1. ZrNbCN (P3m1): DFT (PBEsol) cell volume V 46.03 Å³, number of atoms in the cell 4
2. Cs6Au2ClF3 (C2/m): r2SCAN+rVV10 cell volume V (24 atoms) 780.7 Å³
3. Sc3Si2 (P4/mbm): PET-OMat-S (machine-learned potential) cell volume V 193.0 Å³, number of atoms in the cell 10, volume per atom 19.30 Å³
4. GaAl7N8 (gallium aluminum nitride) (P4/mmm): MACE-MPA-0 (machine-learned potential) cell volume V 135.9 Å³, number of atoms in the cell 16
5. Sc-Pd-Ag compound Sc2Pd3Ag (P4mm): MACE-MPA-0 (machine-learned potential) cell volume V 106.6 Å³, number of formula units Z 1
6. Mg2SnHg2S5 (R3m): DFT (PBEsol) cell volume V (hexagonal axes, 30 atoms) 596.5 Å³
7. Fe-Co-Pt compound Fe5CoPt6 (Immm): EAM (force field) cell volume V 308.3 Å³, number of atoms in the cell 24
8. Ag2Br3 (R-3c): PET-OMAD-S (machine-learned potential) cell volume V (hexagonal axes) 748.4 Å³, number of formula units Z 6
9. Cu3TaPdTe4 (copper tantalum palladium telluride) (P-43m): DFT (r2SCAN) cell volume V (9 atoms) 222.3 Å³, volume per atom 24.70 Å³
10. MgTiRuIr (F-43m): DFT (r2SCAN) cell volume V 232.5 Å³, number of formula units Z 4, volume per atom 14.53 Å³
11. CsSnTe2 (I4/mcm): vdW-DF-cx cell volume V 617.7 Å³, number of formula units Z 4
12. ScNb3C2P2 (P3m1): vdW-DF3-opt1 cell volume V (8 atoms) 110.1 Å³
13. RbKMnAl4O9 (Cm): r2SCAN+U cell volume V 377.6 Å³, number of formula units Z 2
14. Al4Ta3NbO16 (Immm): DFT (r2SCAN) cell volume V 495.6 Å³, number of formula units Z 2
15. anti-Ruddlesden–Popper Ca4Bi2O: MACE-MPA-0 (machine-learned potential) cell volume V (Z = 2) 383.6 Å³
16. LiHSe (Ama2): PET-OMAD-S (machine-learned potential) cell volume V 209.3 Å³, number of formula units Z 4